Computed values

Task: estimate the DFT-r2SCAN result for tetragonal Ru3RhAl4 in P4/mmm.
Answer: resistivity times mean free path along worst axis 15.5 ×10⁻¹⁶ Ω m²

Q: What does r2SCAN+rVV10 give for tetragonal Mg3SnSe4 in I-42m (remark: elastically unstable)?
A: The density is 3.68 g/cm³.

Task: estimate the DFT-r2SCAN result for hexagonal Sr2Pt3Zn6 in P-62m.
Answer: interband ε2 (0.5 eV) 80, interband ε2 (0.75 eV) 48, interband ε2 (1 eV) 26, interband ε2 (1.25 eV) 29, interband ε2 (1.5 eV) 27 and interband ε2 (2 eV) 14

Task: estimate the r2SCAN+D3(BJ)-ATM result for a neutral Cu-on-Sb antisite in CaCu2Sb2O4Se2 in I4/mmm (44-atom cell).
Answer: density of states within about 0.4 eV of the Fermi level 0.369 states/eV per atom

Q: What does r2SCAN+rVV10 give for C12H15ClO3S in C2?
A: The electrons per atom (filled shells, S 3p) is 2.8, the band centre from the valence band top (filled shells, S 3p) is -4.84 eV, the electrons per atom (filled shells, Cl 3p) is 5.1 and the band centre from the valence band top (filled shells, Cl 3p) is -3.01 eV.

Task: estimate the DFT-r2SCAN result for the (101) surface of tetragonal SrZnSbF in P4/nmm (Sb-terminated, with ZnF beneath).
Answer: surface energy 0.55 J/m²

Q: What does WC give for tetragonal TaWV2Ge2 in P4mm?
A: The density of states within about 0.2 eV of the Fermi level is 0.724 states/eV per atom.

Q: What does DFT-r2SCAN give for SrCuSeF in P4/nmm?
A: The vibrational free energy (50 K) is 28 meV/atom, the vibrational free energy (100 K) is 23 meV/atom, the vibrational free energy (200 K) is 0.0 meV/atom, the vibrational free energy (298 K) is -33 meV/atom, the vibrational free energy (600 K) is -178 meV/atom and the vibrational free energy (1000 K) is -430 meV/atom.

Q: What does DFT-HSE06 give for Zr4Ir4Si3Ge in Pm (-1.5% uniaxial strain along [100])?
A: The theoretical band gap is 0.00 eV.

Task: estimate the r2SCAN shifted to the HSE06 gap result for cubic Cs2NaNpF6 in Fm-3m.
Answer: refractive index at long wavelengths 1.55, electronic permittivity 2.41, refractive index at 589 nm 1.57, Abbe number 38, onset of direct absorption at 1 per μm 4.13 eV and theoretical onset above band gap 1.21 eV

Task: estimate the r2SCAN+rVV10 result for monoclinic Cs2Sc2NpTe6 in C2/m.
Answer: electron mass (along a) 2.3 m_e and electron mass (along b) 3.0 m_e

Task: estimate the DFT-r2SCAN result for triclinic VSn in P-1.
Answer: net magnetic moment 0.00 μB per atom

Q: What does r2SCAN+rVV10 and r2SCAN give for orthorhombic K2CuNbSe4 in Fddd?
A: The electron Frohlich coupling is 3.13, the electron polaron binding is 54 meV, the hole Frohlich coupling is 3.75, the hole polaron binding is 65 meV and the mean longitudinal polar phonon is 17 meV.

Task: estimate the r2SCAN+rVV10 with HSE06 band edges result for interstitial Sr in Sr6SeS5 in C2/m (remark: further charges may be stable).
Answer: transition level above valence band (+2/+1) 3.08 eV and transition level below conduction band (+2/+1) 0.28 eV

Q: What does r2SCAN+rVV10 give for the neutral point defect Va_Ge in rhombohedral Bi2Ge3Te6 in R3m (Wyckoff position 3a at (0, 0, 0.73), Ge-rich limit)?
A: The unrelaxed formation energy is 0.08 eV.

Task: estimate the DFT-r2SCAN result for cubic V6CrAl in Pm-3.
Answer: mean field temperature 841 K, Curie Weiss temperature 841 K and magnon bandwidth 376 meV